{"compound": "B2HfO6Pb", "space_group": "No. 148", "method": "DFT-r2SCAN", "net magnetic moment [μB per atom]": 0.00}
{"compound": "Cl6CrRbV", "space_group": "No. 163", "system": "+1.5% biaxial strain in the (0001) plane", "method": "DFT-r2SCAN", "net magnetic moment [μB per atom]": 0.67}
{"compound": "CoNi2Pt6Zn3", "space_group": "No. 12", "system": "on the lattice of Mg3Pt6CoNi2", "method": "AM05", "net magnetic moment [μB per atom]": 0.32}
{"compound": "CuKSe2TeZr", "space_group": "No. 62", "method": "DFT-r2SCAN", "net magnetic moment [μB per atom]": 0.00}
{"compound": "Cu2O5Sn2", "space_group": "No. 77", "method": "r2SCAN+rVV10", "net magnetic moment [μB per atom]": 0.00}
{"compound": "RbNiRhBr6", "space_group": "P312", "method": "r2SCAN+U+rVV10", "net magnetic moment [μB per atom]": 0.22}
{"compound": "Ti6Rh5Ge", "space_group": "Immm", "method": "DFT-r2SCAN", "net magnetic moment [μB per atom]": 0.00}
{"compound": "Fe3Th7", "space_group": "No. 186", "method": "DFT-r2SCAN", "net magnetic moment [μB per atom]": 0.00}
{"compound": "Cr3Ru", "space_group": "P4/mmm", "method": "DFT-r2SCAN", "net magnetic moment [μB per atom]": 0.49}
{"compound": "Rb2NaMnF6", "space_group": "I4/mmm", "method": "r2SCAN+U", "net magnetic moment [μB per atom]": 0.40}
{"compound": "Cs4US4", "space_group": "I-42m", "method": "r2SCAN+rVV10", "net magnetic moment [μB per atom]": 0.22}
{"compound": "Au2RuO6", "space_group": "I4/mmm", "method": "DFT-r2SCAN", "net magnetic moment [μB per atom]": 0.00}
{"compound": "Br3EuRb", "space_group": "No. 140", "method": "r2SCAN+rVV10", "net magnetic moment [μB per atom]": 1.40}
{"compound": "BeSiTe4Tl2", "space_group": "No. 121", "method": "DFT-r2SCAN", "net magnetic moment [μB per atom]": 0.00}
{"compound": "ZnTiNb2O8", "space_group": "C2/c", "method": "r2SCAN+rVV10", "net magnetic moment [μB per atom]": 0.00}
{"compound": "Ag2FeMg", "space_group": "No. 51", "method": "DFT-r2SCAN", "remark": "the magnetic order is undecided", "net magnetic moment [μB per atom]": 0.69}
{"compound": "PdRbS4U2", "space_group": "No. 63", "method": "DFT-r2SCAN", "net magnetic moment [μB per atom]": 0.62}
{"compound": "FeGeV2", "space_group": "No. 11", "method": "DFT-r2SCAN", "net magnetic moment [μB per atom]": 0.56}
{"compound": "nickel molybdate (NiMoO4)", "space_group": "No. 14", "method": "r2SCAN+U", "net magnetic moment [μB per atom]": 0.00}
{"compound": "K2NaTlSn2O6", "space_group": "Cm", "method": "DFT-r2SCAN", "net magnetic moment [μB per atom]": 0.00}
{"compound": "Hf2InTc", "space_group": "No. 225", "method": "DFT-r2SCAN", "net magnetic moment [μB per atom]": 0.00}
{"compound": "O12Pb3W2Zn3", "space_group": "No. 230", "method": "r2SCAN+U", "net magnetic moment [μB per atom]": 0.00}
{"compound": "mercuric sulfide (HgS)", "space_group": "No. 186", "method": "DFT-r2SCAN", "net magnetic moment [μB per atom]": 0.00}
{"compound": "CoCrCu2O4", "space_group": "No. 12", "system": "+2.4% biaxial strain in the (001) plane, other dimensions held", "method": "HISS", "net magnetic moment [μB per atom]": 0.00}